Calculated properties

crystal  space group  case  functional  result
Hf1 N6 Nb1 Zr4  P3m1  neutral vacant Zr site (site 2 of 4), 36-site supercell  HSE06 hybrid DFT  electronic density of states near the Fermi level (within about 0.4 eV) 0.253 states/eV per atom
Ga2 O6 Sr3  I4/mmm  -  vdW-DF  theoretical direct band gap 1.603 eV
Ba2ScHfS6  Fm-3m  -  r2SCAN+rVV10  abs. cross section per particle volume (small sphere in water, 400–700 nm) 5.2 μm²/μm³; abs. cross section per particle volume (small sphere in water, 700–1350 nm) 1.5 μm²/μm³
Al1 Ga3 N4  Pm  vacant Al site  r2SCAN with HSE06 band edges  (-2/-3) triple acceptor level above the valence band 2.62 eV; (-2/-3) triple acceptor level below the conduction band 1.10 eV
Cr2 Ge2 O7  C2/m  -  r2SCAN+U  C46 14.9 GPa
TiSeS  P2/m  -  r2SCAN+rVV10  solar energy absorption of an opaque layer 60 %; luminous transmittance of a 10 nm thick film 43 %; hyperbolic window width 0.00 eV; avg. Im ε_inter for λ from 800 to 2500 nm 12
Ir1 O6 Pt1 Zn1  P-31c  -  r2SCAN meta-GGA  shortest Ir–O bond length 1.94 angstrom; shortest Pt–O bond length 2.00 angstrom; shortest Zn–O bond length 2.12 angstrom
Rh4 Si2 Zn1  P4/mmm  -  r2SCAN meta-GGA  bulk elastic modulus 229 GPa
Ca1 Pu2 S6 Tl3  C2/m  -  r2SCAN+rVV10  principal EFG component V_zz at the Ca site 1.07 ×10²¹ V/m²; (V_xx − V_yy)/V_zz at the Ca site 0.50; modulus of the calcium nuclear quadrupole coupling e²Qq/h 1.05 MHz; highest Ca NQR frequency 0.220 MHz
Cu1 O6 Ra2 Te1  I4/mmm  -  r2SCANh  theoretical E_g (direct) 2.40 eV; theoretical density 8.59 g/cc; energy relative to competing phases 35 meV per atom
NbZn3 on Ge(111)  -  -  r2SCAN meta-GGA  interfacial energy per unit area (γ_int) 0.86 J m⁻²
Mo3NP  Cmcm  -  r2SCAN meta-GGA  electronic density of states near the Fermi level (within about 0.2 eV) 0.742 states/eV per atom